Calculated properties

According to r²SCAN+U, Cr1 F5 Sr1 in C2/c has a phonon cut-off frequency ν$_{max}$ of 685 1/cm, a highest LO phonon frequency at Γ of 685 1/cm, a DOS-weighted average phonon frequency ω$_{av}$ of 274 1/cm, a Debye temperature from the mean phonon frequency of 525 K, a widest phononic band gap of 28 1/cm and a vibrational zero-point energy of 50.9 meV/atom. At the DFT-r2SCAN level, La3 Ni1 in Pnma shows a phonon cut-off frequency ν$_{max}$ of 134 1/cm, a DOS-weighted average phonon frequency ω$_{av}$ of 74 1/cm, a Debye temperature from the mean phonon frequency of 141 K, a widest phononic band gap of 6 1/cm, a vibrational zero-point energy of 13.7 meV/atom and an isochoric specific heat capacity (298 K) of 0.207 kJ/(kg K). At the r²SCAN+U level, O8 Ta3 V1 in Cm (remark: has imaginary modes; may be too low, without LO-TO splitting) shows a phonon cut-off frequency ν$_{max}$ of 897 1/cm. At the DFT-r2SCAN level, ThIrGa in P-62m shows a phonon cut-off frequency ν$_{max}$ of 200 1/cm, a DOS-weighted average phonon frequency ω$_{av}$ of 112 1/cm, a Debye temperature from the mean phonon frequency of 215 K, a widest phononic band gap of 7 1/cm, a vibrational zero-point energy of 20.8 meV/atom and an isochoric specific heat capacity (298 K) of 0.147 kJ/(kg K).